First-principles data

We ran SevenNet-0 (machine-learned potential) on monoclinic FePt2Ni8 [No. 12] and found that its cell volume (22 atoms) is 259.5 Å³.
We ran DFT (r2SCAN) on triclinic BaAu2NbS4 [No. 1] and found that its cell volume is 1933 Å³ and its number of atoms in the cell is 80.
We ran MS2 on MgGeP2 [I-42d] and found that its cell volume (16 atoms) is 352.8 Å³.
When cubic Ta6WMnFe8Sb8 [No. 216] is calculated with DFT (r2SCAN), the cell volume is 1644 Å³ and the number of atoms in the cell is 96.